Computed values

| crystal | symmetry | case | functional | electronic heat capacity coefficient γ [mJ/(mol K²)] |
|---|---|---|---|---|
| Ti2Ta5Mo | I4/mmm | - | PBEsol+DMFT | 32.496 |
| PrCuO3 | R-3c | - | PBEsol+DMFT | 4.250 |
| MgPtPd4 | Cmmm | - | PBEsol+DMFT | 15.072 |
| Pd7Pb | Fm-3m | - | PBEsol+DMFT | 18.616 |
| CoNiCu2 (11-20) surface | R-3m | 3.7 Å film | PBEsol+DMFT | 97.76 |
| Co3Ni2 | P4/mmm | - | PBEsol+DMFT | 83.85 |
| TaNbAsN | Pmm2 | - | PBEsol+DMFT | 0.456 |
| Ir3RuO8 | Immm | +2% uniaxial strain along [100] | PBEsol+DMFT | 18.31 |